DFT results

* Rh3Pb2S2 (space group R-3m, no. 166): r2SCAN meta-GGA average volume per atom 19.1 Å3/atom
* KAsF6 (space group R-3m): r2SCAN+rVV10 net spin moment 0.00 μB/atom
* SnAl2GeO6 (space group R3): vdW-DF-cx theoretical band gap 1.41 eV
* HgAlS2 (space group Amm2, no. 38): r2SCAN, of the electrons alone, at long wavelengths birefringence Δn 0.310, refr. index 2.473
* RhPSe (space group Pca21, no. 29): G0W0 from r2SCAN G0W0-corrected r2SCAN minimum direct band gap 2.20 eV, G₀W₀/r²SCAN gap difference Eg(direct) − Eg(fundamental) 0.42 eV
* cubic magnesium fluorozirconate: r2SCAN meta-GGA ρ_calc 3.00 g/cm3, energy above the lowest-energy combination of other phases -3 meV/atom, cohesive energy 5.55 eV/atom
* TiPtSe2Te2 (space group P3m1, no. 156), free-standing 2D crystal, 2-layer slab: PBE+D3(BJ) cleavage energy Ecl 0.62 J m⁻²
* CsAgAlF6 (space group C2/c, no. 15): r2SCAN meta-GGA largest local moment 0.52 μ_B, magnetisation μ0M 0.00 T
* 3C-carborundum (space group F-43m, no. 216), pressure: 8 GPa: rev-vdW-DF2 theoretical direct gap Eg,dir 4.788 eV [experimental value: SiC (3C, F-43m) at ambient pressure: smallest direct gap = 6.0 eV (298 K)]
* Ta3TiC4 (space group I4/mmm, no. 139): r2SCAN meta-GGA average volume per atom 10.9 Å3/atom
* TlI-type stannous sulfide: r2SCAN meta-GGA theoretical Kane energy parameter of the lowest vertical band-to-band transition 3.58 eV, theoretical offset of the absorption edge above Eg 0.47 eV
* KBeCl3 (space group R32): HSE06 hybrid DFT average volume per atom 32.9 Å3/atom
* BaPt2 (space group Fd-3m, no. 227), wavelength: 633, thickness: 10: GGA-PBEsol smallest eigenvalue of the plasma frequency tensor 3.73 eV, second-largest principal plasma energy ħω_p as a fraction of the largest 1, reflectance (633 nm) 59 %, Q_LSP (−ε′/ε″) at 633 nm 0.00, lightness L* 83, CIELAB red–green component -9
* LiBaAuSb2 (space group P4/nmm), pair: Au Li: a learned potential lowest antisite-pair formation energy from a machine-learning interatomic potential -0.43 eV, E(lowest other small-cell ordering) − E(this ordering) by MLIP -50 meV/atom
* LiBa2O2Br (space group P3m1, no. 156): r2SCAN+rVV10 ρ_calc 4.47 g/cm3, energy above the lowest-energy combination of other phases 120 meV/atom, cohesive energy 4.68 eV/atom
* LuNiIn2 (space group Cmcm): r2SCAN meta-GGA E_form -0.48 eV/atom